First-principles data

LaN$_{4}$Na$_{2}$Re (#82) by r2SCAN meta-GGA -> unit cell volume (Z = 2) 280.0 Å³
Cd$_{2}$MgSe$_{3}$ (#44) by SevenNet-l3i5 (machine-learned potential) -> volume of the conventional unit cell 347.3 Å³, number of atoms in the cell 12, volume per atom 28.94 Å³